Simulation summary

Rb3NaAu2Bi2 [Pm]; r²SCAN+rVV10; nearest neighbours (Au–Bi) 2.73 Å; nearest neighbours (Na–Au) 3.34 Å; nearest neighbours (Rb–Au) 3.55 Å; nearest neighbours (Rb–Bi) 3.58 Å
CNb3S3 [#11]; r2SCAN; nearest neighbours (Nb–C) 2.20 Å; nearest neighbours (Nb–S) 2.43 Å
Cu3Pt2Sr [#191]; r2SCAN; nearest neighbours (Pt–Cu) 2.58 Å; nearest neighbours (Sr–Pt) 3.07 Å
Hf3RhC [Cmcm]; r2SCAN; nearest neighbours (Hf–C) 2.28 Å; nearest neighbours (Hf–Rh) 2.73 Å
BaAu3Ga [I4mm]; r2SCAN; nearest neighbours (Au–Ga) 2.52 Å; nearest neighbours (Ba–Au) 3.43 Å
HfZrCo2Ir2Zn2 [P-4m2]; r2SCAN; nearest neighbours (Co–Zn) 2.67 Å; nearest neighbours (Hf–Co) 2.67 Å; nearest neighbours (Hf–Ir) 2.67 Å; nearest neighbours (Ir–Zn) 2.67 Å; nearest neighbours (Zr–Co) 2.69 Å
H4N12P6Sr [#42]; r2SCAN; nearest neighbours (N–H) 1.02 Å; nearest neighbours (P–N) 1.59 Å; nearest neighbours (Sr–N) 2.65 Å
Hf6MnSn2 [P-62m]; r2SCAN; nearest neighbours (Hf–Mn) 2.62 Å; nearest neighbours (Hf–Sn) 2.99 Å
Hf2PdZn [P4/mmm]; r2SCAN; nearest neighbours (Hf–Zn) 2.85 Å; nearest neighbours (Hf–Pd) 2.86 Å
La2SiZn2 [#12]; r2SCAN; nearest neighbours (Zn–Zn) 2.43 Å; nearest neighbours (Zn–Si) 2.45 Å; nearest neighbours (La–Si) 3.17 Å; nearest neighbours (La–Zn) 3.17 Å
Ag2Se [#225]; r2SCAN; nearest neighbours (Ag–Se) 2.77 Å
Sr2Zn4GaAl3 [P-4m2]; r2SCAN; nearest neighbours (Zn–Al) 2.59 Å; nearest neighbours (Zn–Ga) 2.63 Å; nearest neighbours (Sr–Zn) 3.31 Å
InPd [#12]; r2SCAN; nearest neighbours (Pd–In) 2.68 Å
Cl6GeScTl [#149]; r²SCAN+rVV10; nearest neighbours (Sc–Cl) 2.50 Å; nearest neighbours (Ge–Cl) 2.65 Å; nearest neighbours (Tl–Cl) 3.14 Å
Fe15Mn [#221]; r2SCAN; nearest neighbours (Fe–Fe) 2.45 Å; nearest neighbours (Mn–Fe) 2.51 Å
CaLaO6SbSr [#7]; r2SCAN; nearest neighbours (Sb–O) 1.99 Å; nearest neighbours (Ca–O) 2.28 Å; nearest neighbours (La–O) 2.41 Å; nearest neighbours (Sr–O) 2.49 Å
C3Cr4Mn2Zn3 [#15]; r2SCAN; nearest neighbours (Cr–C) 1.97 Å; nearest neighbours (Mn–C) 2.01 Å; nearest neighbours (Mn–Zn) 2.69 Å
brownmillerite Ca2GaMnO5 [#46]; r²SCAN+U; nearest neighbours (Ga–O) 1.82 Å; nearest neighbours (Mn–O) 1.92 Å; nearest neighbours (Ca–O) 2.30 Å
Mn2Fe2Co2GaAl [P-4m2]; r2SCAN; nearest neighbours (Co–Ga) 2.50 Å; nearest neighbours (Fe–Al) 2.50 Å; nearest neighbours (Mn–Co) 2.50 Å; nearest neighbours (Mn–Fe) 2.50 Å
FeMgO12P4 [#15]; r²SCAN+U; nearest neighbours (P–O) 1.47 Å; nearest neighbours (Mg–O) 2.00 Å; nearest neighbours (Fe–O) 2.03 Å
V4CrMn [P4/mmm]; r2SCAN; nearest neighbours (V–Mn) 2.49 Å; nearest neighbours (V–Cr) 2.50 Å
C7H19Cl2N3OPtS [Cc]; r²SCAN+rVV10; nearest neighbours (N–H) 1.02 Å; nearest neighbours (H–C) 1.09 Å; nearest neighbours (N–C) 1.32 Å; nearest neighbours (O–S) 1.47 Å; nearest neighbours (N–Pt) 2.01 Å; nearest neighbours (Pt–Cl) 2.34 Å
Sr2CaUO6 [P21/c]; r2SCAN; nearest neighbours (U–O) 2.08 Å; nearest neighbours (Ca–O) 2.33 Å; nearest neighbours (Sr–O) 2.49 Å
SbSe8V4 [#119]; r2SCAN; nearest neighbours (V–Se) 2.42 Å; nearest neighbours (Sb–Se) 2.64 Å